Simulation summary

## MoMnCo (Imma)
DFT-r2SCAN results
modulus of rigidity (G): 147 GPa
elastic modulus (E): 359 GPa
Poisson ratio (ν): 0.22
density ρ: 9.26 g/cm^3
bulk modulus: 217 GPa
A_U: 0.07

## LiLaBi2 (P4/nmm)
r2SCAN+rVV10 results
modulus of rigidity (G): 26.1 GPa
elastic modulus (E): 65.8 GPa
Poisson ratio (ν): 0.26
density ρ: 8.29 g/cm^3
bulk modulus: 40.2 GPa
A_U: 2.0

## Sc10C3O8 (R-3m)
DFT-r2SCAN results
modulus of rigidity (G): 100 GPa
elastic modulus (E): 249 GPa

## ZrVP (Pnma)
r2SCAN+rVV10 results
modulus of rigidity (G): 117 GPa
elastic modulus (E): 292 GPa